Simulation summary

Mg2SeTe [P3m1] (+2.25% [0001]/[1-100] shear strain) was studied in DFT (r2SCAN), where its wavenumber of the lowest-lying optical phonon at the Brillouin zone centre (negative if imaginary) equals 50.79 cm⁻¹, its average lattice thermal conductivity at 300 K equals 12.34 W/(m K), its phonon thermal conductivity perpendicular to the c-axis at 300 K equals 13.18 W/(m K), its c-axis lattice thermal conductivity at 300 K equals 10.66 W/(m K) and its lattice thermal conductivity (κxx + κyy + κzz)/3 at 300 K with one isotope per element equals 13.07 W/(m K).
Within hybrid DFT (HSE06), the ZnSiAs2 (110) (I-42d)/CuGaSe2 (110) (I-42d) interface (remark: not checked against measurements) is found to have a valence band discontinuity ΔEv (positive if higher in ZnSiAs2) of 0.22 eV and a conduction band discontinuity ΔEc (positive if higher in ZnSiAs2) of 0.54 eV.
Ca3Ni8Cu [R-3m] was studied in DFT (r2SCAN) (remark: metallic, and in good metals electrons carry most of the heat), where its bulk modulus divided by modulus of rigidity equals 2.17, its longitudinal acoustic velocity equals 5.31 km s⁻¹, its sound velocity vT (shear mode) equals 2.84 km s⁻¹, its average elastic wave velocity vm equals 3.17 km s⁻¹, its Debye temperature equals 388 K and its minimum phonon thermal conductivity equals 1.0 W/(m K).
Mn6N [C2/m] was studied in DFT (r2SCAN), where its density equals 6.19 g/cc, its energy relative to competing phases equals 6 meV atom⁻¹, its crystal binding energy relative to isolated atoms equals 3.67 eV/atom and its DOS at the Fermi level equals 0.61 per eV per atom.
Within DFT (r2SCAN), BaSrPt2Ge6 [Amm2] is found to have a density of electronic states g(E) within roughly 0.2 eV on either side of the Fermi level of 0.319 states/eV per atom.
Within r2SCAN+rVV10, amorphous Si65N30O5 at 2.504 g/cm³ (remark: a learned potential made the glass) is found to have a p of -1.9 GPa.
ZrTa2N [P4/nmm] was studied in DFT (r2SCAN), where its average volume per atom equals 15 Å3/atom.
Fe on the Cu site (Fe_Cu) in Pt7Cu2 [P-31m] (1-in-6 replacement) was studied in PET-OMat-S (machine-learned potential), where its energy of substitution equals -0.4 eV.